Calculated properties

Calculations on MnSi$_{15}$N$_{32}$ in R$\bar{3}$ (element: Mn) with a learned potential, harmonic, on a structure that the potential relaxed and DFT didn't yield a MLIP ratio of the top to the bottom of the first phonon gap (1 if gapless) of 1.12, a ZPE (MLIP) of 124.7 meV/atom, a vibrational entropy at 298 K by a learned potential of 283 J/(mol K), a Mn phonon band center (MLIP) of 372 cm-1 and an rms displacement of Mn along one axis at 298 K from a machine-learned potential of 0.040 Å. With DFT (r2SCAN), we obtain for Ni$_{6}$In$_{2}$C in P4/mmm a convex hull distance ΔE$_{hull}$ of 50 meV/atom, a cohesive energy E$_{c}$ of 4.54 eV/atom, a density of states at the Fermi level of 0.67 per eV per atom, a bare linear specific-heat coefficient γ$_{b}$ of 14.31 mJ/(mol K²) and a density of 9.18 g/cc.